Calculated properties

Crystal & Theory & Remark & Vibrational contribution to the entropy at room temperature [k_B per atom] & Zero-point energy per atom [meV/atom] \\
\hline
amorphous Ge27Ag18Te30Se25 & r2SCAN+rVV10 & a learned potential made the glass & 5.46 & 21.6 \\
Ni$_{82}$P$_{13}$Al$_{5}$ glass & r2SCAN meta-GGA & a learned potential made the glass & 3.49 & 39.3 \\
amorphous 80SnO$_{2}$-14ZrO$_{2}$-6ZnO (mol%) & r2SCAN+rVV10 & a learned potential made the glass & 2.35 & 68.5 \\
amorphous Si$_{0.56}$Zr$_{0.24}$Al$_{0.2}$O$_{1.629}$N$_{0.181}$ & r2SCAN+rVV10 & a learned potential made the glass & 1.79 & 93.7 \\
amorphous Sn52Ga28In20 oxide & r2SCAN+rVV10 & a learned potential made the glass & 2.38 & 68.1 \\
amorphous Al85Sc15 oxynitride with 13% N & r2SCAN+rVV10 & a learned potential made the glass & 1.62 & 88.5 \\
amorphous 42.9Al$_{2}$O$_{3}$-57.1TiO$_{2}$ (mol%) & r2SCAN+rVV10 & a learned potential made the glass & 1.74 & 84.4 \\
amorphous Fe69B26Ta5 & r2SCAN meta-GGA & a learned potential made the glass & 2.89 & 52.0 \\
amorphous 47.1Bi$_{2}$O$_{3}$-52.9BaO (mol%) & r2SCAN+rVV10 & a learned potential made the glass & 3.84 & 44.5 \\
amorphous Hf58Al25Ta17 oxide & r2SCAN+rVV10 & a learned potential made the glass & 2.24 & 73.6 \\
amorphous 56.2In$_{2}$O$_{3}$·43.8ZnO & r2SCAN+rVV10 & a learned potential made the glass & 2.78 & 58.6 \\
amorphous Si$_{0.79}$Al$_{0.21}$O$_{1.219}$N$_{0.451}$ & r2SCAN+rVV10 & a learned potential made the glass & 1.53 & 104 \\